compound  symmetry  case  theory  remark  result
Pb2CdBeSe4  P3m1  -  GGA-PBEsol  -  direction-averaged hole mass m<sub>h</sub> (harmonic mean) 0.669 m_e
monoclinic NbVO<sub>4</sub>  P2<sub>1</sub>/c  -  r2SCAN+U  -  incompressibility 218 GPa
Sc4NiPt2Ag  R-3m  -  r²SCAN  metallic, and in good metals electrons carry most of the heat  Pugh's ductility index (B/G) 3.06; longitudinal sound velocity v<sub>L</sub> 4.57 km s⁻¹; transverse wave speed c<sub>T</sub> 2.18 km s⁻¹; mean sound speed 2.45 km s⁻¹; T<sub>D</sub> 280 K; κ<sub>min</sub> 0.73 W m⁻¹ K⁻¹
orthorhombic V<sub>6</sub>Si<sub>5</sub>  Ibam  -  r²SCAN  -  second-order elastic constant C<sub>44</sub> 110 GPa; second-order elastic constant C<sub>55</sub> 142 GPa; second-order elastic constant C<sub>66</sub> 132 GPa
NH4V(NH3)O(PO4)  P21  (10-1) surface, ending in HO over N, from the bulk band edges  HSE  -  surface EA 2.38 eV
rhombohedral Sr<sub>15</sub>Pd<sub>5</sub>O<sub>24</sub>  R32  -  r2SCAN shifted to the HSE06 gap  -  direct optical absorption onset E<sub>onset</sub> at 1 μm⁻¹ 2.91 eV; calculated onset energy in excess of the band gap E<sub>g</sub> 0.01 eV; direct optical absorption onset E<sub>onset</sub> at 10 μm⁻¹ 4.02 eV; coefficient of direct absorption for 589 nm light 0.00 per μm; ideal solar conversion efficiency of a 0.5 micron thick PV cell without phonon-assisted absorption 3.2 %
beta-Ga2O3  C2/m  Ni substituting for Ga (6-fold site), 12.5% Ni  HISS  -  calculated electronic gap between occupied and empty levels 3.151 eV; total spin moment per cell 1 μB; maximum spin magnetic moment on a single atom 0.895 μB
triclinic Sr<sub>4</sub>Co<sub>3</sub>C<sub>5</sub>  P-1  -  r²SCAN  -  second-order elastic constant C<sub>11</sub> 134 GPa; second-order elastic constant C<sub>12</sub> 29.0 GPa; second-order elastic constant C<sub>13</sub> 35.3 GPa; second-order elastic constant C<sub>22</sub> 110 GPa; second-order elastic constant C<sub>23</sub> 77.6 GPa; second-order elastic constant C<sub>33</sub> 99.0 GPa